Calculated properties

Compound & Space group & Functional & Result \\
\hline
Li6Ce2UN6 & P-31m & r2SCAN meta-GGA & Ce 5d contribution to N(EF) in states per eV per Ce atom 0.045; Ce 4f contribution to N(EF) in states per eV per Ce atom 3.44; U 6d contribution to N(EF) in states per eV per U atom 0.020; U 5f contribution to N(EF) in states per eV per U atom 0.11; N 2p contribution to N(EF) in states per eV per N atom 0.015 \\
CrTi2S6 & C2/m & r2SCAN+rVV10 & Cr 3d contribution to N(EF) in states per eV per Cr atom 0.39; Ti 3d contribution to N(EF) in states per eV per Ti atom 0.090; S 3p contribution to N(EF) in states per eV per S atom 0.30 \\
MnFe₃Co₄ & #229 & r2SCAN meta-GGA & Mn 3d contribution to N(EF) in states per eV per Mn atom 0.21; Fe 3d contribution to N(EF) in states per eV per Fe atom 0.094; Co 3d contribution to N(EF) in states per eV per Co atom 0.076 \\
TlCuPuSe₂S & #11 & r2SCAN+rVV10 & S 3p contribution to N(EF) in states per eV per S atom 0.019 \\
La3Ag2In & P-3m1 & r2SCAN meta-GGA & La 5d contribution to N(EF) in states per eV per La atom 1.14; La 4f contribution to N(EF) in states per eV per La atom 0.099; Ag 4d contribution to N(EF) in states per eV per Ag atom 0.076; In 5s contribution to N(EF) in states per eV per In atom 0.036; In 5p contribution to N(EF) in states per eV per In atom 0.41 \\
Pt₉In₂Sb & #123 & r2SCAN meta-GGA & Pt 5d contribution to N(EF) in states per eV per Pt atom 0.60; In 5s contribution to N(EF) in states per eV per In atom 0.058; In 5p contribution to N(EF) in states per eV per In atom 0.033; Sb 5s contribution to N(EF) in states per eV per Sb atom 0.002; Sb 5p contribution to N(EF) in states per eV per Sb atom 0.055 \\
Y₁₀Ge₃Bi₃ & #189 & r2SCAN meta-GGA & Y 4d contribution to N(EF) in states per eV per Y atom 0.95; Ge 4s contribution to N(EF) in states per eV per Ge atom 0.005; Ge 4p contribution to N(EF) in states per eV per Ge atom 0.081; Bi 6s contribution to N(EF) in states per eV per Bi atom 0.006; Bi 6p contribution to N(EF) in states per eV per Bi atom 0.068 \\
Sc3Co2 & C2/m & r2SCAN meta-GGA & Sc 3d contribution to N(EF) in states per eV per Sc atom 0.52; Co 3d contribution to N(EF) in states per eV per Co atom 0.34 \\
Sc₆PTe₃S₂ & #12 & r2SCAN meta-GGA & Sc 3d contribution to N(EF) in states per eV per Sc atom 0.71; P 3p contribution to N(EF) in states per eV per P atom 0.037; Te 5s contribution to N(EF) in states per eV per Te atom 0.005; Te 5p contribution to N(EF) in states per eV per Te atom 0.069; S 3p contribution to N(EF) in states per eV per S atom 0.030 \\
Dy₂Mo₃Si₄ & #14 & r2SCAN meta-GGA & Dy 5d contribution to N(EF) in states per eV per Dy atom 0.21; Mo 4d contribution to N(EF) in states per eV per Mo atom 0.69; Si 3p contribution to N(EF) in states per eV per Si atom 0.074 \\
Sr₆Ca₇ & #166 & r2SCAN meta-GGA & Sr 4d contribution to N(EF) in states per eV per Sr atom 0.52; Ca 3d contribution to N(EF) in states per eV per Ca atom 0.39 \\
Ti₂ZnIn & #139 & r2SCAN meta-GGA & Ti 3d contribution to N(EF) in states per eV per Ti atom 0.41; Zn 3d contribution to N(EF) in states per eV per Zn atom 0.009; In 5s contribution to N(EF) in states per eV per In atom 0.003; In 5p contribution to N(EF) in states per eV per In atom 0.15 \\
Sc₃SbTe₂ & #71 & r2SCAN+rVV10 & Sc 3d contribution to N(EF) in states per eV per Sc atom 1.09; Sb 5s contribution to N(EF) in states per eV per Sb atom 0.004; Sb 5p contribution to N(EF) in states per eV per Sb atom 0.069; Te 5s contribution to N(EF) in states per eV per Te atom 0.006; Te 5p contribution to N(EF) in states per eV per Te atom 0.068 \\
La₄ZrP₅ & #79 & r2SCAN+rVV10 & La 5d contribution to N(EF) in states per eV per La atom 0.30; La 4f contribution to N(EF) in states per eV per La atom 0.044; Zr 4d contribution to N(EF) in states per eV per Zr atom 0.40; P 3p contribution to N(EF) in states per eV per P atom 0.081 \\
Y₂Co₂Ni₁₅ & #166 & r2SCAN meta-GGA & Y 4d contribution to N(EF) in states per eV per Y atom 0.29; Co 3d contribution to N(EF) in states per eV per Co atom 1.26; Ni 3d contribution to N(EF) in states per eV per Ni atom 0.93 \\
Zn₈GaAl₆ & #147 & r2SCAN meta-GGA & Zn 3d contribution to N(EF) in states per eV per Zn atom 0.013; Ga 4s contribution to N(EF) in states per eV per Ga atom 0.11; Ga 4p contribution to N(EF) in states per eV per Ga atom 0.31; Al 3p contribution to N(EF) in states per eV per Al atom 0.28 \\